Calculated properties

Task: estimate the r2SCAN result for Ca3 Cu1 O6 Rh1 (C2/c, monoclinic) (for T = 300 K).
Answer: κL 3.8 W/m·K, monoisotopic lattice thermal conductivity 3.8 W/m·K, phonon thermal conductivity κph in grains of size 100 nm 3.0 W/m·K, phonon thermal diffusivity 1.4 mm²/s, isochoric heat capacity Cv 2.78 MJ/(m³ K) and heat-capacity-weighted phonon–phonon linewidth in per cent of frequency 2.2

Q: What does r²SCAN with spin–orbit coupling give for NaZnAs (P4/nmm) (remark: The undoped crystal's own electrons and holes change the coefficient by 10 μV/K or more up to 10¹⁸ per cm³ at 900 K, and the second set's often at heavier doping and lower temperature too. Those values hang on the gap, and on giving electrons and holes the same relaxation time. r2SCAN usually makes a gap too narrow)?
A: The Seebeck coefficient along a at zero doping and T = 600 K is -239 μV/K, the Seebeck coefficient along a at zero doping and T = 900 K is -154 μV/K, the thermopower S (undoped, c direction, 600 K) is 241 μV/K and the thermopower S (undoped, c direction, 900 K) is -81 μV/K.

Task: estimate the r²SCAN+rVV10 result for Bi1 In2 Se4 (P4/nnc, tetragonal) (for T = 300 K).
Answer: frequency below which phonons contribute 50% of κL in 100 nm grains 32 cm^-1 and frequency below which phonons contribute 90% of κL in 100 nm grains 112 cm^-1

Q: What does r²SCAN with spin–orbit coupling give for Fe4 P2 Zr1 (P42/mnm, tetragonal)?
A: The magnetocrystalline anisotropy constant is 1.11 MJ/m³, the MAE is 0.16 meV per magnetic atom, the anisotropy field is 2.3 T, the magnetic hardness parameter √(K/(μ₀M_s²)) is 0.97, the theoretical maximum energy product is 297 kJ/m³ and the magnetization due to electron spin is 1.22 T.

Task: estimate the r²SCAN+rVV10 and PBEsol+U result for Ga2 Mn1 Se3 Te1 (P1, triclinic) (remark: signs depend on the cell's orientation).
Answer: piezoelectric matrix element e11 (stress-charge form) 0.04 C/m2, piezoelectric matrix element e12 (stress-charge form) -0.01 C/m2, piezoelectric matrix element e13 (stress-charge form) 0.00 C/m2, piezoelectric matrix element e14 (stress-charge form) -0.04 C/m2, piezoelectric matrix element e15 (stress-charge form) -0.03 C/m2 and piezoelectric matrix element e16 (stress-charge form) 0.00 C/m2

Task: estimate the r2SCAN result for Co1 Fe3 N4 (P-43m, cubic).
Answer: R(589 nm) 67.07 % and real refractive index (193 nm) 1.151

Task: estimate the r2SCAN result for F6 Fe1 Nb1 (Fm-3m, cubic) (at p = 4.5 GPa) (remark: doubtful: the run may have ended in a false, metastable or unconverged electronic or spin state).
Answer: average DOS within approximately ±0.2 eV of the Fermi level 0.548 states/eV per atom and spin polarization near the Fermi level -100 %

Q: What does r²SCAN+rVV10, without spin-orbit coupling, over all directions give for Al1 As1 Se1 Zn1 (R3m, rhombohedral)?
A: The electron band mass is 0.15 mₑ.

Q: What does r2SCAN give for HgMoO4 (C2/c)?
A: The bulk modulus B0 is 72 GPa.

Q: What does r²SCAN+U give for vanadium sesquioxide (V2O3) (P-1, triclinic)?
A: The E_hull is 29 meV per atom and the mass per unit volume is 4.79 g/cm3.
As measured, V2O3 (R-3c) has a density of 4.87 g/cm³ (293 K).

Task: estimate the PET-OMat-S (machine-learned potential) result for Ac1 Co1 O6 Ru1 (P312, trigonal).
Answer: bulk modulus B0 127 GPa

Task: estimate the HSE06 result for Eu2(SO4)3 (R-3c).
Answer: calculated Eg 3.08 eV